Calculated properties

We ran a calculation of effective masses (r2SCAN on HSE06's structure, without spin-orbit coupling) on Cs2SiH6 (No. 225) and found that its energy of the lowest opposite-spin conduction state above the conduction band minimum is 0.00 eV, its CB to CB+1 separation ΔE at the CBM k-point is 3.70 eV, its minimum splitting between the top two valence bands near the VBM is 0.34 eV, its hole effective mass in the lightest direction is 2.86 mₑ, its highest hole effective mass in any crystal direction is 2.86 mₑ and its depth of the highest opposite-spin valence state below the valence band maximum is 0.00 eV.